Calculated properties

monoclinic Ag2ZrTe3 (C2/m) was studied in r2SCAN+rVV10, where its cell volume (Z = 4) equals 666.7 Å³.
Within EAM (force field), orthorhombic AgCuAl2 (Pmm2) (remark: doubtful: it relaxed to a cell whose proportions differ from the given one's by over 8%) is found to have a cell volume (4 atoms) of 63.01 Å³.
Within r²SCAN, monoclinic NaYO2 (C2/c) is found to have a cell volume (32 atoms) of 433.9 Å³.
tetragonal CsMn2SbBr2 (P-42m) was studied in r2SCAN+rVV10, where its cell volume equals 2313 Å³ and its number of formula units Z equals 12.
Within HSE, OsPd5 (Cmmm) is found to have a cell volume of 175.3 Å³ and a number of formula units Z of 2.
Within GGA-PBEsol, rhombohedral Ga3PO7 (R3m) is found to have a cell volume (hexagonal axes, 33 atoms) of 366.9 Å³.
trigonal Hf2S3Te (P3m1) was studied in LDA, where its cell volume equals 136.8 Å³, its number of formula units Z equals 1 and its volume per atom equals 22.80 Å³.
Within GGA-PBEsol, monoclinic Ba2Y2Ag2SeS5 (Cm) is found to have a cell volume of 579.4 Å³, a number of formula units Z of 2 and a volume per atom of 24.14 Å³.
B1 NaH was studied in r²SCAN, where its cell volume (8 atoms) equals 110.2 Å³ and its volume per atom equals 13.78 Å³.
Within GGA-PBEsol, orthorhombic TaTiN2 (Cmc21) is found to have a cell volume of 161.2 Å³ and a number of atoms in the cell of 16.
orthorhombic YGaN2 (Pmc21) was studied in HSE, where its cell volume (8 atoms) equals 115.0 Å³.
Within r2SCAN+rVV10, tetragonal Li2MgF4 (P4122) is found to have a cell volume of 275.8 Å³ and a number of atoms in the cell of 28.
hexagonal NaLi5 (P-62m) was studied in LDA, where its cell volume (6 atoms) equals 129.3 Å³.
SrCaHfZrO6 (I-4) was studied in GGA-PBE, where its cell volume equals 273.0 Å³ and its number of formula units Z equals 2.
rutile-type ZrO2 (P42/mnm) was studied in GGA-PBEsol, where its cell volume (Z = 2) equals 76.26 Å³ and its volume per atom equals 12.71 Å³.
Within r²SCAN, orthorhombic ScZr2N2 (Immm) is found to have a cell volume of 145.1 Å³ and a number of atoms in the cell of 10.